formula & symmetry & functional & result \\
\hline
Cd4MgS2Se3 & R3m & DFT (LDA) & volume of the conventional unit cell (hexagonal axes) 776.8 Å³; number of formula units Z 3 \\
Cu2ScMg & P63/mmc & MS-B86bl & volume of the conventional unit cell 134.3 Å³; number of atoms in the cell 8 \\
W2TiC2 & Immm & DFT-PBEsol & volume of the conventional unit cell (10 atoms) 115.4 Å³ \\
FeVTi & Amm2 & DFT-r2SCAN & volume of the conventional unit cell (Z = 8) 328.3 Å³ \\
W8SiGe3 & P422 & TM & volume of the conventional unit cell 179.5 Å³; number of formula units Z 1 \\
dichromium pentoxide & P1 & r2SCAN+U & volume of the conventional unit cell 231.4 Å³; number of formula units Z 2 \\
ZrSc8N6 & R-3 & DFT-r2SCAN & volume of the conventional unit cell (hexagonal axes, Z = 3) 639.9 Å³; volume per atom 14.22 Å³ \\
Ca3SbH9B2 & P21 & DFT-r2SCAN & volume of the conventional unit cell (Z = 2) 398.1 Å³ \\
Au3Mg2Sc & P-3m1 & DFT-r2SCAN & volume of the conventional unit cell (12 atoms) 217.6 Å³ \\
Cr2TlCsCl6 & Cc & r2SCAN+U+rVV10 & volume of the conventional unit cell 1026 Å³; number of atoms in the cell 40; volume per atom 25.66 Å³ \\
Zn3MgCd2O6 & P1 & DFT-PBEsol & volume of the conventional unit cell (12 atoms) 157.9 Å³; volume per atom 13.15 Å³ \\
RuCr3V2 & R-3m & DFT-PBEsol & volume of the conventional unit cell (hexagonal axes) 228.3 Å³; number of atoms in the cell 18 \\
Al4SbSe3 & I4/mmm & r2SCAN+SOC & volume of the conventional unit cell 334.9 Å³; number of atoms in the cell 16 \\
MoTi5C3N3 & P3m1 & GFN1-xTB (tight binding) & volume of the conventional unit cell 115.9 Å³; number of atoms in the cell 12 \\
Zr3TiHfN5 & Imm2 & PET-OMat-S (machine-learned potential) & volume of the conventional unit cell 231.7 Å³; number of formula units Z 2 \\
MgSrNH & R3m & DFT-HSE06 & volume of the conventional unit cell (hexagonal axes) 183.7 Å³; number of atoms in the cell 12 \\